Calculated properties

Ta₅W₃ in P4/mmm, #123, (1 1 0) surface plane
functional: r²SCAN
remark: on (110), next to Ta and W
activation barrier E_a for N₂(ads) dissociation calculated with the r2SCAN functional: 0.93 eV
final-state energy for N₂ dissociation onto adjacent sites (r2SCAN): -4.34 eV